First-principles data

Compound  Space group  Case  Theory  Result
Ti2SiGe  P2/m  -  HSE06 hybrid DFT  DOS within ~0.2 eV of E_F 0.336 states/eV per atom; VRH shear modulus G 40.21 GPa; modulus of elasticity (Hill average) 109.3 GPa; Poisson's ratio (Voigt–Reuss–Hill average) 0.359; longitudinal acoustic velocity (polycrystalline average) 5.841 km s⁻¹; transverse acoustic velocity v_T in polycrystalline form 2.736 km s⁻¹
SnTi3C2Se2  P3m1  -  WC  DOS within ~0.2 eV of E_F 0.395 states/eV per atom
fluorite-type PtIn2  -  biaxial ε_∥ = +2.4%, (111) plane  r2SCAN meta-GGA  DOS within ~0.2 eV of E_F 0.371 states/eV per atom; average electron speed at the Fermi level 11.60 10⁵ m/s; mean biaxial stress (tension positive) 3.274 GPa
Sc5Ag4Zn  P4/mmm  under uniaxial strain of -4.5% in the [110] direction, other dimensions fixed  r²SCAN+SOC  DOS within ~0.2 eV of E_F 0.714 states/eV per atom
TaRh2Al  P4/mmm  keeping the WRh2Al lattice  DFT-LDA  DOS within ~0.2 eV of E_F 0.453 states/eV per atom; average electron speed at the Fermi level 6.533 10⁵ m/s
TaPt  Cmcm  +3% biaxial strain in the (010) plane  optB86b-vdW  DOS within ~0.2 eV of E_F 0.821 states/eV per atom; average electron speed at the Fermi level 3.259 10⁵ m/s
Ti5C4O  R-3m  -  DFT (PBEsol)  DOS within ~0.2 eV of E_F 0.392 states/eV per atom; VRH shear modulus G 172.9 GPa; modulus of elasticity (Hill average) 422.4 GPa; elastic stiffness c11 497.1 GPa; elastic stiffness c12 124.1 GPa; elastic stiffness c13 144.1 GPa
Zr6O2N  P-31m  -  WC  DOS within ~0.2 eV of E_F 0.544 states/eV per atom
NiRuCu3  Imm2  +1.12% [010]/[100] shear strain  HSE06 hybrid DFT  DOS within ~0.2 eV of E_F 0.546 states/eV per atom; strain energy E_s 0.465 meV per atom; shear component of the stress tensor 1.184 GPa
MgAl3  I4/mmm  keeping the VAl3 lattice  r2SCAN meta-GGA  DOS within ~0.2 eV of E_F 0.327 states/eV per atom; average electron speed at the Fermi level 13.26 10⁵ m/s; VRH shear modulus G 70.93 GPa; modulus of elasticity (Hill average) 183.8 GPa; elastic stiffness c11 226.4 GPa; elastic stiffness c12 149.8 GPa
InAl2B2BiSb4  Imm2  +1.5% [001]/[100] shear strain  r2SCAN meta-GGA  DOS within ~0.2 eV of E_F 0.065 states/eV per atom; strain energy E_s 0.754 meV per atom; shear component of the stress tensor 0.637 GPa
RuIr7  Fm-3m  -  WC  DOS within ~0.2 eV of E_F 0.984 states/eV per atom